{"formula": "Mo4CrNb3", "sg": "P4/mmm, tetragonal", "xc": "HSE", "minimum optical phonon frequency ω_min at the Γ point (imaginary modes negative) [cm^-1]": 62.09}
{"formula": "VS", "sg": "Pnma", "xc": "TPSS", "D(E) averaged from about 0.2 eV below to about 0.2 eV above E_F [states/eV per atom]": 0.894}